Crystal; Space group; Case; experimental value; Functional; Remark; Result
AlNb₂N₃(101̄1); P6₃/mmc, hexagonal; -; -; r²SCAN; -; surface energy σ 2.73 J m-2
C13H16N4PtS4; P-1; -; -; r2SCAN+rVV10; -; "C 2p orbital occupancy per atom 2.6; mean energy of the filled carbon 2p states measured from the valence band edge -6.44 eV; S 3p orbital occupancy per atom 4.2; mean energy of the filled sulfur 3p states measured from the valence band edge -3.96 eV"
Ni₂HgAl₃; R3̄m, rhombohedral; -; -; r²SCAN; -; "ρ_calc 7.24 g/cc; signed distance to the hull of all other phases (positive above) 132 meV per atom; atomisation energy per atom 3.82 eV per atom; DOS at EF 0.23 per eV per atom"
Cu₅V₂O₈; P2₁/c, monoclinic; -; -; r2SCAN+U; -; volume 12.7 Å³/atom
Ca2P2O7; P21/c; holes; -; r2SCAN + SOC; The holes are so heavy that they may hop rather than move in bands, which the calculation assumes; "largest ratio of power factor to scattering time at 300 K 6.4 ×10¹⁰ W/(m K² s); largest ratio of power factor to scattering time at 600 K 7.0 ×10¹⁰ W/(m K² s); largest ratio of power factor to scattering time at 900 K 7.2 ×10¹⁰ W/(m K² s)"
ScHfPt₄Ga₂; P6̄m2, hexagonal; -; -; r²SCAN; -; bulk elastic modulus 180 GPa
GdP; Fm3̄m, cubic; -; -; r²SCAN; -; "square root of the per-axis mean-square displacement (MSD) of Gd at 298 K 0.075 angstrom; square root of the per-axis mean-square displacement (MSD) of P at 298 K 0.078 angstrom"
TlSr₂PuBr₈; P2/m, monoclinic; -; -; r2SCAN+U; -; "Vzz at the Tl nucleus 7.36 ×10²¹ V/m²; electric field gradient asymmetry η at the thallium nucleus 0.99; Vzz at the Sr nucleus -2.27 ×10²¹ V/m²; electric field gradient asymmetry η at the strontium nucleus 0.74; Sr quadrupolar coupling constant CQ (absolute value) 16.8 MHz; highest zero-field quadrupole resonance frequency of the Sr nuclei 2.67 MHz"
Mn2FeZnC; P4/mmm; -; -; r²SCAN; -; D(EF) 0.36 per eV per atom
La₃CoGa₃Sn₂; P6̄2m, hexagonal; -; -; r²SCAN; -; "Vzz at the Sn nucleus -21.7 ×10²¹ V/m²; electric field gradient asymmetry η at the tin nucleus 0.00"
amorphous Ti55Zr45 oxide; -; -; -; r2SCAN+rVV10; a learned potential made the glass; "volumetric mass density 4.681 g/cc; elastic modulus (E) 132.818 GPa; mean cation coordination number 6.100; bond length (mean) 2.038 angstrom; energy of formation -3.463 eV per atom"
Ge₇Si₉; P1, triclinic; -; -; HSE06 + SOC; -; "Seebeck coefficient S of the undoped material at 600 K 4 μV/K; Seebeck coefficient S of the undoped material at 900 K 22 μV/K"
KV2TeO8; C2/m; -; -; r²SCAN; -; density of states at the Fermi level with spin-orbit coupling 0.20 per eV per atom
La₅Au₃; C2/m, monoclinic; -; -; r²SCAN; -; "avg. Bader vol. (La) 27.0 Å³; avg. Bader vol. (Au) 35.3 Å³"
BaTiBi3; P63/mmc; Rb substituting for Ba, 1 in 6; -; GGA-PBEsol; -; ΔE_sub 1.52 eV
K₄Ru(NO₂)₆; R3̄, rhombohedral; -; -; r²SCAN; -; "electronic part of the relative permittivity (εel) 2.64; ε_ion 2.89; RI 1.62; refractive index anisotropy (Δn) 0.039; reflectivity below the band gap 0.057; electronic polarizability volume 29.8 Å³ per formula unit"
Ba₄MnRuO₈; Cmmm, orthorhombic; Mn 2p core level, reference: ferromagnetic MnP, in space group 62; -; r²SCAN; -; initial-state term of the binding energy shift ΔEB 0.08 eV
Sr₆Au₅; Immm, orthorhombic; -; -; r²SCAN; -; "avg. Bader vol. (Sr) 21.5 Å³; avg. Bader vol. (Au) 40.5 Å³"
CsNaTiO₃; Cmcm, orthorhombic; holes; -; HSE06 + SOC; -; "thermopower at 600 K for a doping level of 1e+18 cm⁻³ 776 μV/K; thermopower at 600 K for a doping level of 1e+19 cm⁻³ 577 μV/K; thermopower at 600 K for a doping level of 1e+20 cm⁻³ 379 μV/K; thermopower at 600 K for a doping level of 1e+21 cm⁻³ 182 μV/K"
SrRhPtGa₂; P4/nmm, tetragonal; -; -; r²SCAN; -; "ωp 4.41 eV; vF,rms 6.05 ×10⁵ m/s; product of electrical resistivity ρ and carrier mean free path λ 15.8 ×10⁻¹⁶ Ω m²; minimum unscreened plasma frequency 3.16 eV; max. plasma freq. 4.91 eV; resistivity–mean free path product along the best axis 12.8 ×10⁻¹⁶ Ω m²"
Rb₂Na₃I₅; C2/m, monoclinic; -; -; r2SCAN+rVV10; -; "average Bader charge of Rb 0.83 e; average Bader charge of Na 0.86 e; average Bader charge of I -0.85 e"
Hf3PtS4Te4; P2/m; sheet, 2 layers; -; r2SCAN+D3(BJ); -; cleavage energy Ecl 0.31 J m-2
Ni₅GaS; P4/mmm, tetragonal; -; -; r²SCAN; -; volume 11.3 Å³/atom
CaWO₄; I4₁/a, tetragonal; -; a = 5.25, c = 11.39 Å (scheelite), density 6.062 g/cm³ (scheelite); HSE; -; "lattice parameter a 5.263 angstrom; c 11.40 angstrom; ρ_calc 6.055 g/cc; mean NN distance 1.893 angstrom"
Sr2CuO2I2; I4/mmm; -; -; r2SCAN+rVV10; -; "ω_max 497 1/cm; highest LO phonon frequency at Γ 486 1/cm; average phonon frequency 187 1/cm; first-moment Debye temperature 358 K; largest gap in the vibrational density of states (VDOS) 0 1/cm; vibrational energy at 0 K 34.7 meV per atom"
Mg₅Pd₆Bi; Cmmm, orthorhombic; -; -; r²SCAN; -; "real part of the dielectric constant at a wavelength of 633 nm -7.5; imaginary part of the dielectric constant at a wavelength of 633 nm 10"
olivine Mn₂GeO₄; -; -; -; r2SCAN+U; -; volume 12.2 Å³/atom
SrTi₂As₂O; P4/mmm, tetragonal; -; -; r²SCAN; -; "stiffness coefficient c11 180 GPa; stiffness coefficient c12 99.5 GPa; stiffness coefficient c13 37.8 GPa; stiffness coefficient c33 82.7 GPa; stiffness coefficient c44 11.4 GPa; stiffness coefficient c66 70.1 GPa"
KYTe₂(101̄1); R3̄m, rhombohedral; -; -; r2SCAN+rVV10; -; surface energy σ 0.55 J m-2
Bi₄V₂O₁₁; P1̄, triclinic; -; -; r²SCAN; -; "Pugh's ratio B/G 1.38; P-wave velocity VP 3.77 km/s; transverse sound velocity 2.29 km/s; average acoustic velocity 2.53 km/s; characteristic Debye temperature Θ 308 K; κ_min 0.78 W m-1 K-1"
La₇In₃O₂; I4/mmm, tetragonal; -; -; r²SCAN; -; total magnetic moment per atom 0.00 μB/atom
Ca₂ZnSi; P2₁/m, monoclinic; -; -; r²SCAN; -; "stiffness coefficient c11 83.3 GPa; stiffness coefficient c12 27.6 GPa; stiffness coefficient c13 21.9 GPa; stiffness coefficient c22 101 GPa; stiffness coefficient c23 32.1 GPa; stiffness coefficient c33 65.3 GPa"